Computed values

crystal & space group & method & remark & result \\
\hline
Ge$_{3}$SSe$_{2}$Y$_{6}$ & C2/m & HSE & - & volume of the conventional unit cell (24 atoms) 588.9 Å³ \\
TmMn2Sn2 & I4/mmm & HSE & doubtful: it relaxed to a cell whose proportions differ from the given one's by over 8% & volume of the conventional unit cell (Z = 2) 248.7 Å³ \\
Pt & Fm-3m & PET-OMAD-S (machine-learned potential) & - & volume of the conventional unit cell 59.99 Å³; number of atoms in the cell 4 \\
Hg2CuTi-type CoGeMn$_{2}$ & - & MACE-MPA-0 (machine-learned potential) & - & volume of the conventional unit cell (Z = 4) 190.2 Å³ \\
CoInZnZr & F-43m & GGA-PBEsol & - & volume of the conventional unit cell 253.3 Å³; number of formula units Z 4; volume per atom 15.83 Å³ \\
InNaO & P4/mmm & PET-OMAD-S (machine-learned potential) & - & volume of the conventional unit cell 50.14 Å³; number of formula units Z 1 \\
CdIn2SiAs2P2 & Fmm2 & r²SCAN & - & volume of the conventional unit cell 792.7 Å³; number of formula units Z 4 \\
C8H8ClIO & P21/c & r2SCAN+rVV10 & - & volume of the conventional unit cell 858.8 Å³; number of formula units Z 4; volume per atom 11.30 Å³ \\
Bi$_{3}$Sb & Cm & AM05 & - & volume of the conventional unit cell (Z = 2) 273.4 Å³; volume per atom 34.17 Å³ \\
B$_{2}$O$_{6}$PaSr & R-3 & r²SCAN & - & volume of the conventional unit cell (hexagonal axes) 407.4 Å³; number of formula units Z 3 \\
Al$_{2}$GaRhSc$_{3}$Sn$_{2}$ & Amm2 & r²SCAN & - & volume of the conventional unit cell 349.5 Å³; number of atoms in the cell 18 \\
Ta12MoO33 & C2 & r²SCAN & - & volume of the conventional unit cell (92 atoms) 1271 Å³; volume per atom 13.81 Å³ \\
GeO$_{3}$Zn & C2/c & rigid-ion Morse (force field) & - & volume of the conventional unit cell (40 atoms) 532.4 Å³ \\
BeH$_{2}$ & P4$_{2}$/mnm & GGA-PBEsol & - & volume of the conventional unit cell (Z = 2) 33.37 Å³ \\
OPb & P6$_{3}$mc & optB88-vdW & - & volume of the conventional unit cell 88.30 Å³; number of atoms in the cell 4 \\
MoNb₂CN₂ & P6̄m2 & GGA-PBE & - & volume of the conventional unit cell (Z = 1) 65.13 Å³ \\
Cl$_{3}$Lu & P6$_{3}$/m & SevenNet-0+D3(BJ) (machine-learned potential) & - & volume of the conventional unit cell (Z = 2) 202.5 Å³ \\
MnO$_{8}$P$_{2}$Ra & C2/m & r2SCAN+U & - & volume of the conventional unit cell 324.0 Å³; number of atoms in the cell 24 \\
Mn$_{3}$NSn & Cmcm & r²SCAN & - & volume of the conventional unit cell (Z = 4) 292.4 Å³ \\
H$_{2}$RbSn & C2 & HSE & - & volume of the conventional unit cell 481.1 Å³; number of formula units Z 4; volume per atom 30.07 Å³ \\
Pb$_{7}$Se$_{8}$Sn & Fm-3m & r2SCAN-L & - & volume of the conventional unit cell 1887 Å³; number of atoms in the cell 64; volume per atom 29.48 Å³ \\
In$_{3}$Ru & P4$_{2}$/mnm & rev-vdW-DF2 & - & volume of the conventional unit cell (16 atoms) 362.1 Å³ \\
GeSe$_{3}$Y$_{4}$ & P2/c & GGA-PBEsol & - & volume of the conventional unit cell (16 atoms) 375.5 Å³; volume per atom 23.47 Å³ \\
CdGa$_{2}$Se$_{2}$ & R-3m & PET-OMat-S (machine-learned potential) & - & volume of the conventional unit cell (hexagonal axes, 15 atoms) 441.6 Å³ \\